According to r²SCAN+rVV10 with HSE06 band edges, GaAs (110) on a Si (100) substrate, lattice match 4 has a valence band offset of the film with respect to the substrate of -0.136 eV and a conduction band offset of the film with respect to the substrate of 0.0543 eV. As measured, the interface of Si with GaAs has a valence band offset of 0.05 eV (in size, photoemission) and a conduction band offset of 0.19 eV (in size, (110) face, amorphous Si on GaAs(110), photoemission).

According to r²SCAN, the (10-10) surface of Hf6NiSb2 (P-62m) (ending in Hf over Sb) has an outward relaxation of surface Hf atoms relative to the slab center of -0.30 Å.

According to r²SCAN, RbCu2F7 (No. 15) has a formation energy of -1.92 eV/atom.

According to HSE06, Na4CeO4 (No. 12) has a calculated bandgap energy of 3.82 eV.

According to r²SCAN, V4AuSiC2 (No. 187) has a V 3d partial density of states at the Fermi level per eV per V atom of 0.97, an Au 5d partial density of states at the Fermi level per eV per Au atom of 0.21, a Si 3p partial density of states at the Fermi level per eV per Si atom of 0.29 and a C 2p partial density of states at the Fermi level per eV per C atom of 0.064.

At the r²SCAN level, YOF (yttrium oxyfluoride) (No. 61) shows a K/G of 2.04, a longitudinal sound velocity of 6.75 km s⁻¹, a vt of 3.68 km s⁻¹, a Debye-averaged speed of sound of 4.10 km s⁻¹, a T_Debye of 518 K and a minimum lattice thermal conductivity of 1.4 W/mK.

At the r²SCAN+D4 level, Hf2TeO6 (No. 14) shows a calculated smallest direct band-gap energy Eg,dir of 3.47 eV.

At the PBE+D3 level, hexagonal pentatitanium trisilicide shows a net magnetic moment μ of 0.00 μB/atom.

At the r²SCAN level, MgHfIn (No. 194) shows a NN Mg–In separation of 2.78 Å and a shortest Hf–Hf bond length of 3.15 Å.

According to r²SCAN+rVV10, Ti2VTe6 (No. 12) has an electric field gradient Vzz at Ti of -2.80 ×10²¹ V/m², a ηQ(Ti) of 0.17, an absolute value of eQV_zz/h at the titanium nucleus of 16.7 MHz, a highest zero-field quadrupole resonance frequency of the Ti nuclei of 3.58 MHz, an electric field gradient Vzz at V of -3.79 ×10²¹ V/m² and a ηQ(V) of 0.89.

According to r²SCAN, CsRbSn2F6 (Amm2) (remark: without LO-TO splitting) has a top zone-centre optical mode of 497 1/cm.

At the r²SCAN level, NbMo2Fe9 (No. 166) shows an average Bader volume of Nb of 15.4 Å3, an average Bader volume of Mo of 15.9 Å3 and an average Bader volume of Fe of 12.1 Å3.

According to AM05, AgIn (No. 129) has a density of states N(E) averaged over approximately EF ± 0.2 eV of 0.401 states/eV per atom.

At the r²SCAN+rVV10 level, Sc2I2Cl (No. 12) shows an electron effective mass along the b axis of 1.4 m_0, an electron effective mass along a direction 4° from [10−1] of 3.1 m_0 and an electron effective mass along a direction 24° from [101] of 6.0 m_0.

At the r²SCAN+rVV10 shifted to the HSE06 gap level, Cs2BaNpSe4 (P2/m) shows a long-wavelength limit of the optical refractive index n∞ of 2.22, a high-frequency dielectric constant of 4.95, a RI at 589 nm of 2.45, a long-wavelength birefringence of 0.169, a refractive-index anisotropy at 589 nm of 0.331 and a direct optical absorption onset E_onset at 1 μm⁻¹ of 1.97 eV.

According to r²SCAN, Mg2In3Ga (No. 25) has an average volume per atom of 23.0 A^3/atom.

According to r²SCAN, Zr2AgGa2 (No. 127) has a zirconium 4d occupation number per atom of 3.1, an occupied Zr 4d band center relative to the Fermi level of -1.88 eV, a silver 4d occupation number per atom of 9.6, an occupied Ag 4d band center relative to the Fermi level of -5.35 eV, a gallium 4s occupation number per atom of 1.1 and an occupied Ga 4s band center relative to the Fermi level of -6.98 eV.

At the r²SCAN level, Ca2PtSi2 (No. 127) shows a density of states at the Fermi energy including spin-orbit interaction of 0.37 per eV per atom and a SOC-corrected cohesive energy of 4.52 eV/atom.

At the r²SCAN level, ErFe2Ge2 (I4/mmm) shows an Er 5d partial density of states at the Fermi level per eV per Er atom of 0.35, a Fe 3d partial density of states at the Fermi level per eV per Fe atom of 0.40, a Ge 4s partial density of states at the Fermi level per eV per Ge atom of 0.015 and a Ge 4p partial density of states at the Fermi level per eV per Ge atom of 0.15.

According to r²SCAN + SOC, valence-band holes in Bi(SO3)F (No. 11) has a (S²σ/τ)_max at room temperature of 13 ×10¹⁰ W/(m K² s), a (S²σ/τ)_max at T = 600 K of 25 ×10¹⁰ W/(m K² s) and a (S²σ/τ)_max at T = 900 K of 31 ×10¹⁰ W/(m K² s).

According to r²SCAN+rVV10, Ag2TiTe3 (No. 12) has an energy above the convex hull of 42 meV per atom, a cohesive energy per atom of 3.54 eV/atom, a ρ of 6.84 g/cm³ and a formation energy per atom including spin-orbit coupling of -0.408 eV/atom.

At the r²SCAN+U+rVV10 level, CrOCl (chromium(III) oxychloride) (No. 59) (T = 600 K) shows an a-axis lattice thermal conductivity of 20 W/mK, a b-direction phonon thermal conductivity kph of 16 W/mK and a LTC along the c-axis of 0.98 W/mK.

According to SevenNet-0 (machine-learned potential), NbWRu2Co2 (No. 44) (remark: without LO-TO splitting) has a top zone-centre optical mode of 267 1/cm.

According to r²SCAN, ScNiSb (P63/mmc) has a scandium 3d occupation number per atom of 1.9, an occupied Sc 3d band center relative to the Fermi level of -2.17 eV, a nickel 3d occupation number per atom of 9.0, an occupied Ni 3d band center relative to the Fermi level of -1.86 eV, an antimony 5s occupation number per atom of 1.6 and an occupied Sb 5s band center relative to the Fermi level of -10.24 eV.

At the r²SCAN+rVV10 and r²SCAN level, C6H8NNaO5 (Ima2) shows an average electronic dielectric constant of 2.61.

According to r²SCAN+rVV10, CsAcMnTe3 (No. 11) has an electron effective mass along [101] of 0.74 m_0, an electron effective mass along the b axis of 1.9 m_0 and an electron effective mass along a direction 2° from [10−1] of 2.9 m_0.

According to r²SCAN, HgAu2F8 (No. 124) has an energy above the convex hull of 0.0 meV per atom, a cohesive energy per atom of 2.65 eV/atom, a ρ of 7.08 g/cm³ and a formation energy per atom including spin-orbit coupling of -1.357 eV/atom.

According to r²SCAN shifted to the HSE06 gap, BaGaSbO5 (No. 15) has a direct optical absorption onset E_onset at 1 μm⁻¹ of 4.09 eV, a calculated absorption edge offset above Eg of 0.36 eV, a direct optical absorption onset E_onset at 10 μm⁻¹ of 4.98 eV, an α_direct at λ = 589 nm of 0.00 per μm and a η_max of an ideal 0.5 μm thick solar cell (direct transitions only) of 0.0 %.

According to r²SCAN, Cs2H6TeO6Cl2 (No. 14) has an energy offset between the first and second valence bands of 0.00 eV.

According to r²SCAN+SOC, the (100) surface of MoGeSi (P4/nmm) (3.4 Å film) (remark: doubtful: it includes the strain energy of another functional's geometry) has an E_surf of 1.99 J m⁻².

According to r²SCAN+rVV10, Rb6HgO2 (No. 162) has an unscreened free-carrier plasma energy ħω_p of 0.96 eV, a solar absorptance αs (opaque) of 72 %, a daylight transmission at 10 nm thickness of 80 % and a hyperbolic window width of 0.14 eV.

At the r²SCAN+rVV10 level, SeOF2 (seleninyl fluoride) (No. 4) shows a NN Se–O separation of 1.77 Å and a NN Se–F separation of 1.78 Å.